Computed values

crystal  symmetry  functional  result
PdNdBr  P-3m1, no. 164  r²SCAN+rVV10  unit cell volume (6 atoms) 168.4 Å³; volume per atom 28.07 Å³
TaZrHfO6  Cmcm, no. 63  PBEsol  conventional cell volume (Z = 4) 378.5 Å³
PbTh  Fm-3m, no. 225  r2SCAN  volume of the unit cell 272.4 Å³; number of atoms in the cell 8
Yb3Ag2HgGe3  Imm2  PBEsol  volume of the unit cell (36 atoms) 734.5 Å³